At the Meep, on r2SCAN+rVV10 with the gap of HSE06 level, BaBi₂O₄ (C2/m, No. 12) shows an efficiency of one zone of a flat lens at a wavelength of 532 nm of 42.7 %.